When GaBNAs (space group P-6m2) is calculated with PBE+D3(BJ), the conventional cell volume (4 atoms) is 63.63 Å³.
When monoclinic BaCo2(PO4)2·H2O (space group C2) is calculated with DFT (r2SCAN), the conventional cell volume (32 atoms) is 374.1 Å³ and the volume per atom is 11.69 Å³.
When tetragonal TbCu4Al8 (space group I4/mmm) is calculated with DFT (r2SCAN), the conventional cell volume is 389.2 Å³, the number of atoms in the cell is 26 and the volume per atom is 14.97 Å³.
When tetragonal Al2GeS (space group I-42d) is calculated with DFT (r2SCAN), the conventional cell volume (Z = 4) is 350.2 Å³.
We ran PET-OMat-S+D3(BJ) (machine-learned potential) on trigonal SnSSe (space group P-3m1) and found that its conventional cell volume is 145.6 Å³, its number of atoms in the cell is 6 and its volume per atom is 24.26 Å³.
We ran PBE0 on monoclinic Sr16CuHf7O32 (space group P2/m) and found that its conventional cell volume is 836.6 Å³ and its number of atoms in the cell is 56.
We ran MACE-MPA-0 (machine-learned potential) on monoclinic Nb8NiPt3 (space group C2/m) and found that its conventional cell volume (24 atoms) is 403.0 Å³ and its volume per atom is 16.79 Å³.
When cubic CrMn (space group Pm-3m) is calculated with DFT (PBE), the conventional cell volume is 22.38 Å³ and the number of formula units Z is 1.
When monoclinic CsLiGa2Te2Se2 (space group P2) is calculated with r2SCAN+rVV10, the conventional cell volume is 263.9 Å³ and the number of formula units Z is 1.
When SnCl3 (space group C2/m) is calculated with DFT-LDA, the conventional cell volume is 491.5 Å³ and the number of formula units Z is 4.
When tetragonal TaSi (space group I41md) is calculated with DFT (r2SCAN), the conventional cell volume is 135.4 Å³ and the number of atoms in the cell is 8.
When ilmenite-type ZnSnO3 is calculated with hybrid DFT (HSE06), the conventional cell volume (hexagonal axes, Z = 6) is 344.1 Å³.
We ran GFN1-xTB (tight binding) on trigonal InGaAlP3 (space group P3m1) and found that its conventional cell volume (Z = 1) is 139.3 Å³.
We ran PET-MAD-S 1.6 (machine-learned potential) on tetragonal SrZnPt2Sn (space group I-4m2) and found that its conventional cell volume is 215.1 Å³ and its number of formula units Z is 2.
When Sc3Y2GaN6 (space group R3) is calculated with DFT (r2SCAN), the conventional cell volume (hexagonal axes) is 516.0 Å³ and the number of atoms in the cell is 36.
When tetragonal Sr2CrNpO6 (space group I4/m) is calculated with r2SCAN+U, the conventional cell volume (20 atoms) is 268.0 Å³.
We ran TPSS on cubic Ba2BiTaO6 (space group Fm-3m) and found that its conventional cell volume is 644.9 Å³ and its number of atoms in the cell is 40.
We ran DFT (r2SCAN) on trigonal TiTa2C3 (space group P-3m1) and found that its conventional cell volume (Z = 1) is 64.86 Å³.
We ran rigid-ion Morse (force field) on cubic CaMg3O4 (space group Pm-3m) and found that its conventional cell volume (Z = 1) is 87.21 Å³.
When Si2SeS3 (space group P-3m1) is calculated with r2SCAN+D4, the conventional cell volume (12 atoms) is 230.3 Å³.
We ran hybrid DFT (HSE06) on rhombohedral Ba2LaSbO6 (space group R-3) and found that its conventional cell volume (hexagonal axes, Z = 3) is 481.2 Å³ and its volume per atom is 16.04 Å³.
When tetragonal Mn3RuIn4Sn4 (space group P4) is calculated with MACE-MPA-0 (machine-learned potential), the conventional cell volume is 245.5 Å³ and the number of atoms in the cell is 12.
When tetragonal Mn4SbAs (space group P4mm) is calculated with DFT (r2SCAN), the conventional cell volume is 104.1 Å³ and the number of formula units Z is 1.
When monoclinic FeCo4Pd3 (space group Pm) is calculated with PET-OMat-S (machine-learned potential), the conventional cell volume is 103.3 Å³ and the number of formula units Z is 1.